Computed values

| formula | symmetry | method | result |
|---|---|---|---|
| cubic LiBC4As4 | P-43m, no. 215 | r2SCAN | volume of the conventional unit cell (10 atoms) 305.4 Å³; volume per atom 30.54 Å³ |
| Sc2Mn | I4/mmm | r2SCAN | volume of the conventional unit cell (6 atoms) 128.7 Å³; volume per atom 21.45 Å³ |
| tetragonal Ba3Y | P4/mmm, no. 123 | PBEsol | volume of the conventional unit cell 196.2 Å³; number of atoms in the cell 4; volume per atom 49.06 Å³ |
| monoclinic ZrO2 | P21/c | rigid-ion Morse (force field) | volume of the conventional unit cell 141.6 Å³; number of atoms in the cell 12; volume per atom 11.80 Å³ |